Calculated properties

Ni(VO)2(PO4)2·4H2O [I4/m, No. 87] was studied in r2SCAN+U, where its rms thermal displacement of Ni atoms parallel to c at 298 K equals 0.080 Å, its Ni RMS displacement ⊥ c at 298 K equals 0.111 Å, its rms thermal displacement of V atoms parallel to c at 298 K equals 0.076 Å, its V RMS displacement ⊥ c at 298 K equals 0.068 Å, its rms thermal displacement of H atoms parallel to c at 298 K equals 0.161 Å and its H RMS displacement ⊥ c at 298 K equals 0.182 Å.
LuAsO4 [I41/amd, No. 141] was studied in DFT-r2SCAN, where its rms thermal displacement of Lu atoms parallel to c at 298 K equals 0.057 Å, its Lu RMS displacement ⊥ c at 298 K equals 0.066 Å, its rms thermal displacement of As atoms parallel to c at 298 K equals 0.051 Å, its As RMS displacement ⊥ c at 298 K equals 0.064 Å, its rms thermal displacement of O atoms parallel to c at 298 K equals 0.074 Å and its O RMS displacement ⊥ c at 298 K equals 0.094 Å.
HfCa2O4 [Pbam, No. 55] was studied in DFT-r2SCAN, where its u_rms(Ca) along a at 298 K equals 0.068 Å, its RMS atomic displacement (Ca, b axis, 298 K) equals 0.084 Å, its rms thermal displacement of Ca atoms parallel to c at 298 K equals 0.067 Å, its u_rms(Hf) along a at 298 K equals 0.065 Å, its RMS atomic displacement (Hf, b axis, 298 K) equals 0.059 Å and its rms thermal displacement of Hf atoms parallel to c at 298 K equals 0.055 Å.
In3Rh [P42/mnm, No. 136] was studied in DFT-r2SCAN, where its rms thermal displacement of Rh atoms parallel to c at 298 K equals 0.081 Å, its Rh RMS displacement ⊥ c at 298 K equals 0.072 Å, its rms thermal displacement of In atoms parallel to c at 298 K equals 0.143 Å and its In RMS displacement ⊥ c at 298 K equals 0.127 Å.